Task: estimate the PBEsol result for AlIn2P2Sb [P3m1, trigonal] (using the In2GaP2Sb cell parameters).
Answer: lowest zone-center optical phonon frequency (negative if imaginary) 36.22 cm^-1

Task: estimate the LDA result for SbInF6 [R-3, rhombohedral] (remark: doubtful: it relaxed to a cell whose proportions differ from the given one's by over 8%).
Answer: lowest zone-center optical phonon frequency (negative if imaginary) 21.94 cm^-1

Q: What does HSE06+D3 give for ScLuTe2BrCl [Pmm2, orthorhombic] ((001) plane strained biaxially by -1.5%)?
A: The lowest zone-center optical phonon frequency (negative if imaginary) is 45.14 cm^-1.

Q: What does PET-OMAD-S+D3(BJ) (machine-learned potential) give for ordered AlTe0.25Se0.25S0.5 [R3m, rhombohedral] (at 4 GPa)?
A: The lowest zone-center optical phonon frequency (negative if imaginary) is 17.87 cm^-1.